Calculated properties

Q: What does HSE06 give for interstitial Ag in amorphous La2O3 (remark: this method missed its lab check; a learned potential made the glass)?
A: The standard deviation of the vertical +3 → +2 trap level above the valence band edge, taken over sites is 0.25 eV, the standard deviation of the vertical +2 → +1 trap level above the valence band edge, taken over sites is 0.56 eV, the standard deviation of the vertical 0 → +1 trap level above the valence band edge, taken over sites is 0.20 eV, the standard deviation of the vertical 0 → -1 trap level above the valence band edge, taken over sites is 0.17 eV and the standard deviation of the vertical -1 → 0 trap level above the valence band edge, taken over sites is 0.15 eV.